First-principles data

| compound | space group | observed | functional | Néel temperature from linear-response theory [K] |
|---|---|---|---|---|
| CoF₃ | Cmmm | CoF3 (R-3c): Néel temperature = 460 K (Mössbauer spectroscopy) | r²SCAN linear response, Monte Carlo | 607 |